Computed values

KHgUBr6 (P-31c, No. 163)
functional: r2SCAN+U
calculated energy band gap: 0.73 eV